First-principles data

[r²SCAN + SOC] BaAl2O(BO3)2 (R32, No. 155), electrons: S (900 K, doping 1e+18 cm⁻³) = -558 uV/K, S (900 K, doping 1e+19 cm⁻³) = -361 uV/K, S (900 K, doping 1e+20 cm⁻³) = -175 uV/K
[r²SCAN] ordered Hg0.5Cd0.5F3 (R-3, No. 148): electron effective mass in the ab plane = 7.2 m₀
[r²SCAN] Er3O2F5 (Pnma, No. 62), T = 300 K: κL along a = 3.2 W/m·K, b-axis lattice thermal conductivity = 2.0 W/m·K, phonon thermal conductivity parallel to c = 2.8 W/m·K
[r²SCAN] CaRuSi (P4/nmm, No. 129): unscreened free-carrier plasma energy ħω_p = 2.46 eV, minimum unscreened ħω_p over polarizations = 1.47 eV, energy of the lowest plasmon mode = 16.36 eV, onset of interband transitions = 0.42 eV, absorptance averaged over the solar spectrum in the opaque limit = 52 %, T_vis of a 10 nm film = 34 %